DFT results

DFT (r2SCAN) run on SrAgP (space group P-6m2) finished: formation energy = -0.84 eV atom⁻¹
DFT (r2SCAN) run on ZrFe₄Al₈ (space group I4/mmm, no. 139) finished: formation energy = -0.38 eV atom⁻¹